First-principles data

* Pt5Al (Cmmm): DFT-r2SCAN a 3.896 Å, b lattice parameter 11.72 Å, cell length c 3.925 Å, mass per unit volume 18.58 g/cm3, mean NN distance 2.711 Å, separation of the closest pair of atoms 2.688 Å
* C14H10F2N2 (P21/c): r2SCAN+rVV10 shear modulus 5.7 GPa, Young modulus 14.9 GPa, Poisson's ratio (μ) 0.31, mass per unit volume 1.52 g/cm3, bulk modulus (K) 12.1 GPa, universal anisotropy index A^U 5.1
* NbCu2Zn (P4/mmm): DFT-r2SCAN reflectivity for light of wavelength 450 nm 51 %, reflectivity for light of wavelength 550 nm 47 %, reflectivity for light of wavelength 633 nm 58 %, reflectivity for light of wavelength 650 nm 60 %
* BiSbAs2 (R3m), -1% uniaxial strain along [1-100]: HSE06+D3(BJ) electronic DOS in a window of about ±0.2 eV centered on the Fermi energy 0.148 states/eV per atom, E(ε) − E(0) 0.738 meV/atom, tension-positive uniaxial stress -0.882 GPa
* Hg4TeSe3 (Pmn21), (210) surface: r2SCAN+rVV10 (remark: perhaps lowered by a distortion) surface energy σ 0.24 J/m2
* Zr2Nb2Cu (I4/mmm): DFT-r2SCAN electronic DOS in a window of about ±0.2 eV centered on the Fermi energy 1.035 states/eV per atom, direction-averaged Drude plasma frequency 4.575 eV, intraband plasma frequency ωp (E ∥ ab) 5.076 eV, intraband plasma energy for polarisation parallel to the c axis 3.356 eV, orientation-averaged ρλ product 9.710 10⁻¹⁶ Ω m², (ρλ)_ab 8.073 10⁻¹⁶ Ω m²
* Sn2PtTe6 (P-3m1): SOGGA electronic DOS in a window of about ±0.2 eV centered on the Fermi energy 0.406 states/eV per atom
* Sc3GaC (Pm-3m): DFT-r2SCAN CIELAB lightness 74, a* coordinate in CIELAB color space 1, colour coordinate b* -9, chroma C* 9
* ZrVCo (Amm2): DFT-r2SCAN max. atomic moment 0.82 Bohr magnetons, saturation magnetic polarisation Js 0.00 T, magnitude of the spin polarization at the Fermi level 0.00 %
* CuHg2AlTe4 (Pmn21): DFT-HSE06 theoretical band-gap energy 1.01 eV
* PrV2O6(IO3) (Pbcm), at 300 K: DFT-r2SCAN lattice thermal conductivity 2.0 W m⁻¹ K⁻¹, isotopically pure lattice thermal conductivity 2.0 W m⁻¹ K⁻¹, lattice thermal conductivity κL for 100 nm grains 1.8 W m⁻¹ K⁻¹, lattice component of thermal diffusivity 0.94 mm²/s, volumetric heat capacity at constant volume 2.16 MJ/(m³ K), Cv-weighted anharmonic phonon linewidth as % of frequency 2.8
* SrAgSb (P63/mmc): r2SCAN+rVV10 shifted to the HSE06 gap index of refraction at 589 nm for light polarized perpendicular to the c-axis 4.55, refractive index along the c axis at 589 nm 4.31